Computed values

| Crystal | Symmetry | Theory | Volume of the unit cell (18 atoms) [Å³] |
|---|---|---|---|
| PdTa2S4Te2 | C2/m, #12 | r2SCAN+D3(BJ) | 393.6 |